{"compound": "zincite (zinc oxide)", "system": "defect pair of Cu on the Zn site and S on the O site", "method": "HSE06", "remark": "Cu_Zn–S_O can rearrange into a lower defect", "total magnetization for charge state q = +2 [μB]": 1, "total magnetization for charge state q = +1 [μB]": 2, "total magnetization for charge state q = 0 [μB]": 1}
{"compound": "Sb₃AsS₄Br₃Cl", "space_group": "P1, No. 1", "system": "(1 0 0) facet", "method": "r2SCAN+rVV10", "surface formation energy [J/m2]": 0.20}
{"compound": "rhombohedral NiLa₂MnO₆", "method": "PBEsol", "crystal density [g/cm^3]": 7.191, "average nearest-neighbor distance ⟨dNN⟩ [Å]": 2.010, "length of lattice vector a [Å]": 5.466, "length of lattice vector c [Å]": 13.05, "average nearest-neighbor distance at the 6-coordinate Ni site [Å]": 1.987}
{"compound": "Sr₃Rh₂O₆", "space_group": "R3̄c, No. 167", "method": "r²SCAN", "r²SCAN bandgap excluding SOC [eV]": 1.13}
{"compound": "MgAl₂Se₄", "space_group": "I4̄, No. 82", "system": "hole carriers", "method": "r2SCAN + SOC", "Seebeck coefficient at 900 K and a carrier concentration of 1e+18 cm⁻³ [uV/K]": 819, "Seebeck coefficient at 900 K and a carrier concentration of 1e+19 cm⁻³ [uV/K]": 620, "Seebeck coefficient at 900 K and a carrier concentration of 1e+20 cm⁻³ [uV/K]": 422, "Seebeck coefficient at 900 K and a carrier concentration of 1e+21 cm⁻³ [uV/K]": 227}
{"compound": "In₂As₂Te₅", "space_group": "P3̄m1, No. 164", "method": "vdW-DF-cx", "crystal density [g/cm^3]": 6.61, "decomposition energy ΔEd (compound minus competing phases) [meV/atom]": 42, "electronic DOS g(EF) [per eV per atom]": 0.41}
{"compound": "SrTi₂F₁₁", "space_group": "P1̄, No. 2", "method": "r²SCAN", "zz component of the Sr electric-field-gradient tensor in its principal axis system [×10²¹ V/m²]": 2.92, "ηQ(Sr)": 0.85, "magnitude of the Sr quadrupole coupling constant [MHz]": 21.5, "highest Sr NQR frequency [MHz]": 3.37}
{"compound": "delta-titanium hydride", "space_group": "Fm3̄m, No. 225", "method": "r²SCAN", "DOS at the Fermi level [per eV per atom]": 0.50}
{"compound": "KNaCuP₂O₇", "space_group": "P2₁/c, No. 14", "method": "r²SCAN", "C11 [GPa]": 148, "C12 [GPa]": 30.3, "C13 [GPa]": 34.7, "C22 [GPa]": 49.4, "C23 [GPa]": 21.3, "C33 [GPa]": 62.2}
{"compound": "BaPt(BO₃)₂", "space_group": "R3̄, No. 148", "method": "HSE06", "electronic contribution to the dielectric constant": 3.75, "optical refractive index": 1.94, "birefringence": 0.251, "below-bandgap Fresnel reflectance": 0.102, "electronic dipole polarizability [Å³ per formula unit]": 14.3}
{"compound": "tungsten difluoride dioxide (WO₂F₂)", "space_group": "Cmcm, No. 63", "system": "at T = 300 K", "method": "r2SCAN+rVV10", "lattice thermal conductivity along the a axis [W m-1 K-1]": 9.7, "b-direction phonon thermal conductivity kph [W m-1 K-1]": 9.2, "κph ∥ c [W m-1 K-1]": 1.7}
{"compound": "FrCeZnTe₃", "space_group": "Cmcm, No. 63", "method": "r2SCAN+rVV10", "electron effective mass for density of states calculations [m₀]": 18, "NC (300 K) [per cm³]": 1.9e+21, "energy distance to the next-lowest conduction band with the same spin orientation [eV]": 0.00, "hole density-of-states effective mass [m₀]": 28, "effective valence band density of states (300 K) [per cm³]": 3.8e+21, "valence-band separation Ev1 − Ev2 within the VBM spin channel [eV]": 0.00}
{"compound": "DyP", "space_group": "Fm-3m", "system": "electrons", "method": "HSE06", "peak thermoelectric power factor per relaxation time at 300 K [×10¹⁰ W/(m K² s)]": 2.8, "peak thermoelectric power factor per relaxation time at 600 K [×10¹⁰ W/(m K² s)]": 10, "peak thermoelectric power factor per relaxation time at 900 K [×10¹⁰ W/(m K² s)]": 20}
{"compound": "Mg3P2", "space_group": "Ia-3", "system": "Si on P's site, site 8a at 0 0 0, in the growth that favours it most", "method": "r2SCAN with HSE06 band edges", "ΔEf(q = +3) with the Fermi energy at the VBM [eV]": 0.10, "ΔEf(q = 0) with the Fermi energy at the VBM [eV]": 1.62, "ΔEf(q = -1) with the Fermi energy at the VBM [eV]": 2.62}
{"compound": "Cu₂Zn₃", "space_group": "Fdd2, No. 43", "system": "(1 0 0) facet, film thickness 6.5 Å", "method": "HSE06", "remark": "doubtful: it includes the strain energy of another functional's geometry", "surface formation energy [J/m2]": 0.94}
{"compound": "PtGe2 on GaN(10-10)", "method": "r²SCAN", "areal energy density of the interface [J/m2]": 1.40}
{"compound": "C₇H₅IO₂", "space_group": "P2₁, No. 4", "system": "3 GPa", "method": "HSE06+D3(BJ)", "lowest zone-center optical phonon frequency (negative if imaginary) [cm-1]": 38.79}
{"compound": "PrGaTeO₆", "space_group": "P3̄1c, No. 163", "method": "r²SCAN", "E_form [eV atom⁻¹]": -2.20}
{"compound": "Mn₆Co₅Pt", "space_group": "Immm, No. 71", "method": "r²SCAN", "average net Bader charge per Mn atom [e]": 0.57, "average net Bader charge per Co atom [e]": -0.41, "average net Bader charge per Pt atom [e]": -1.39}
{"compound": "Zn₆S₃Se₂Te", "space_group": "P3m1, No. 156", "system": "(0001) biaxial strain, ε = +0.75%", "method": "PBEsol", "lowest zone-center optical phonon frequency (negative if imaginary) [cm-1]": 31.21}
{"compound": "thorium hexaboride (ThB₆)", "space_group": "Pm3̄m, No. 221", "method": "r²SCAN", "plasma frequency [eV]": 6.58, "rms Fermi velocity ⟨v_F²⟩^(1/2) [×10⁵ m/s]": 9.02, "resistivity–mean free path product (ρλ) [×10⁻¹⁶ Ω m²]": 10.5}
{"compound": "Rb2Hg3S4", "space_group": "Ibam", "system": "Hg vacancy, site 8g at 0 0.34 0.25, in the growth that favours it most", "method": "r2SCAN+rVV10 with HSE06 band edges", "remark": "further charges may be stable", "ΔEf(q = +3) with the Fermi energy at the VBM [eV]": -1.10, "ΔEf(q = +2) with the Fermi energy at the VBM [eV]": -0.89, "ΔEf(q = +1) with the Fermi energy at the VBM [eV]": 0.26, "ΔEf(q = 0) with the Fermi energy at the VBM [eV]": 0.93, "ΔEf(q = -2) with the Fermi energy at the VBM [eV]": 3.83}
{"compound": "BaSrZnAl", "space_group": "R3m, No. 160", "method": "r2SCAN+rVV10", "shear modulus G [GPa]": 10.1, "Young's modulus (Y) [GPa]": 25.3, "lateral contraction ratio ν": 0.25, "crystal density [g/cm^3]": 3.52, "modulus of hydrostatic compression [GPa]": 16.3, "universal anisotropy factor AU": 2.1}
{"compound": "Ni(VO)2(PO4)2", "space_group": "P21/c", "method": "r2SCAN+U and HSE06", "frequency ω of the strongest infrared-active mode [cm-1]": 792, "IIR of the strongest band [km/mol]": 3594, "sum of infrared (IR) band intensities [km/mol]": 16857, "highest polar LO phonon frequency [cm-1]": 1212}